First-principles data

Ba2Cu2NiF12 [P-1]
functional: r2SCAN+U
E_form: -2.7 eV atom⁻¹

Cs2ZrMo3O12 [C2/c]
functional: DFT (r2SCAN)
occupation n_5p per Cs atom: 6.0
occupied Cs 5p band centre relative to the VBM: -5.42 eV
occupation n_4d per Zr atom: 1.7
occupied Zr 4d band centre relative to the VBM: -3.00 eV
occupation n_4d per Mo atom: 3.4
occupied Mo 4d band centre relative to the VBM: -3.34 eV

zircon-type HfSiO4, pair made of substitutional boron on the silicon site and substitutional titanium on the hafnium site
functional: PBE0
remark: the host may rearrange around B_Si–Ti_Hf(+1)
binding energy for (B(Si)–Ti(Hf)) (q = +1) from B(Si) (q = +1) + Ti(Hf) (q = 0) (positive means attraction): 0.32 eV

FeH2P3O10 [P21/c]
functional: r2SCAN+U
hydrostatic pressure coefficient of the energy gap: 15.6 meV/GPa
calculated change in band gap per unit volumetric strain: -0.49 eV
calculated logarithmic volume derivative of the minimum direct bandgap: -0.50 eV
fractional change in magnetic moment per fractional change in volume: 0.00
bulk modulus under hydrostatic loading: 31.5 GPa

MgCoF5 [Immm]
functional: r2SCAN+U
E_form: -2.8 eV atom⁻¹

Pd3As [I-4]
functional: DFT (r2SCAN)
PDOS(E_F) of palladium 4d orbitals per eV per atom of Pd: 0.30
PDOS(E_F) of arsenic 4s orbitals per eV per atom of As: 0.067
PDOS(E_F) of arsenic 4p orbitals per eV per atom of As: 0.39

Y5PdGa2 [Pbam]
functional: DFT (r2SCAN)
average Y Bader charge: 1.43 e
average Pd Bader charge: -2.60 e
average Ga Bader charge: -2.27 e

K4ZnP2 [R-3m], electrons in the conduction band
functional: HSE06+SOC
S at carrier concentration 1e+18 cm⁻³ and T = 300 K: -334 uV/K
S at carrier concentration 1e+19 cm⁻³ and T = 300 K: -152 uV/K
S at carrier concentration 1e+20 cm⁻³ and T = 300 K: -41 uV/K

CsNa3Li12Ge4O16 [I4/m], electrons
functional: HSE06+SOC
S at carrier concentration 1e+18 cm⁻³ and T = 900 K: -546 uV/K
S at carrier concentration 1e+19 cm⁻³ and T = 900 K: -349 uV/K
S at carrier concentration 1e+20 cm⁻³ and T = 900 K: -166 uV/K

InSb2O4Cl [P4/mmm]
functional: DFT (r2SCAN)
principal EFG component V_zz at the In site: -1.67 ×10²¹ V/m²
η_Q(In): 0.00
unsigned quadrupole coupling constant (QCC) of In: 31.1 MHz
highest NQR transition frequency for In: 5.18 MHz
principal EFG component V_zz at the Sb site: -20.4 ×10²¹ V/m²
η_Q(Sb): 0.00

Pt4I3Br5 [P1]
functional: DFT-PBEsol
CBM effective mass: 0.53 m_0

La2Rh4Ge3 [Cmce]
functional: DFT (r2SCAN)
electronic DOS at the Fermi energy: 0.42 per eV per atom